With MACE-MPA-0 (machine-learned potential), we obtain for monoclinic Cu2SiS3 (space group Cc) a conventional cell volume of 426.4 Å³ and a number of formula units Z of 4.
Calculations on Ca$_{2}$ZrSnO$_{6}$ (space group Pmm2) with SevenNet-l3i5 (machine-learned potential) yield a conventional cell volume of 142.8 Å³ and a number of atoms in the cell of 10.
Calculations on Ru$_{2}$Ge (space group Fm$\bar{3}$m) with PET-MAD-S 1.6 (machine-learned potential) yield a conventional cell volume (12 atoms) of 187.6 Å³ and a volume per atom of 15.63 Å³.
Calculations on zinc monoantimonide (ZnSb) (space group P6$_{3}$/mmc) with r²SCAN+rVV10 yield a conventional cell volume of 88.12 Å³, a number of atoms in the cell of 4 and a volume per atom of 22.03 Å³.
With r²SCAN+rVV10, we obtain for beta-iron selenide (space group P4/nmm) a conventional cell volume of 84.00 Å³ and a number of atoms in the cell of 4.
Calculations on BaRhIn$_{3}$Sn (space group Pmma) with r²SCAN yield a conventional cell volume (12 atoms) of 313.6 Å³.
With r²SCAN, we obtain for Zn$_{2}$HgTe$_{3}$ (space group P1) a conventional cell volume (Z = 2) of 333.7 Å³.
Calculations on boron nitride (BN) (space group P$\bar{6}$m2) with r²SCAN+rVV10 yield a conventional cell volume (Z = 2) of 35.23 Å³.
With r²SCAN, we obtain for GeSi$_{2}$N$_{4}$ (space group P$\bar{3}$m1) a conventional cell volume of 71.40 Å³ and a number of formula units Z of 1.
With MACE-MPA-0 (machine-learned potential), we obtain for MnFe3N4 (space group Pc) a conventional cell volume (16 atoms) of 152.5 Å³.
With EAM (force field), we obtain for Pd$_{3}$CoPtNi$_{7}$ (space group Pmm2) a conventional cell volume of 147.7 Å³, a number of formula units Z of 1 and a volume per atom of 12.31 Å³.
With r²SCAN, we obtain for potassium iodate (KIO$_{3}$) (space group R$\bar{3}$) a conventional cell volume (hexagonal axes, 30 atoms) of 573.6 Å³.